We ran PBEsol on ScIn3O6 (Cm) and found that its unit cell volume (20 atoms) is 257.4 Å³ and its volume per atom is 12.87 Å³. When IrNiCu4 (P4/mmm) is calculated with HSEsol+SOC, the unit cell volume (6 atoms) is 70.31 Å³. We ran r²SCAN on CsCe(BN2)(CN2) (P-1) and found that its unit cell volume is 295.0 Å³, its number of atoms in the cell is 16 and its volume per atom is 18.44 Å³. When orthorhombic GdVO3 is calculated with r²SCAN, the unit cell volume is 228.2 Å³, the number of atoms in the cell is 20 and the volume per atom is 11.41 Å³. We ran AM05 on A15 V3Ge and found that its unit cell volume is 103.7 Å³ and its number of formula units Z is 2. We ran SOGGA on Pd2Ag5 (C2/m) and found that its unit cell volume (Z = 2) is 219.9 Å³. We ran r2SCAN+D3 on LaOBr (P4/nmm) and found that its unit cell volume (Z = 2) is 127.7 Å³. We ran PET-OMat-S (machine-learned potential) on LiYS2 (I-42d) and found that its unit cell volume is 411.8 Å³ and its number of formula units Z is 4. When BaSr3Ti4O12 (I4mm) is calculated with r²SCAN, the unit cell volume is 487.6 Å³, the number of atoms in the cell is 40 and the volume per atom is 12.19 Å³. When Cu2ZnSnO4 (P-3m1) is calculated with PBEsol, the unit cell volume is 104.5 Å³ and the number of formula units Z is 1. We ran PBE on KLaHf2O6 (Pmm2) and found that its unit cell volume (Z = 1) is 142.6 Å³. When Mg2P2Se6 (C2/m) is calculated with r2SCAN+rVV10, the unit cell volume (20 atoms) is 482.2 Å³.